Calculated properties

crystal; space group; method; average Bader volume per Mg atom [Å^3]; average Bader volume per Rh atom [Å^3]
MgRh5; Cmmm; DFT (r2SCAN); 4.9; 15.9